First-principles data

Q: What does PBEsol+DMFT give for the (010) facet of AlCr [Pnma, orthorhombic] (8.3 Å thin film)?
A: The γel is 10.566 mJ/(mol K²).

Task: estimate the PBEsol+DMFT result for the (100) facet of TiSi (titanium monosilicide) [Cmmm, orthorhombic] (5.4 Å thin film).
Answer: γel 5.056 mJ/(mol K²)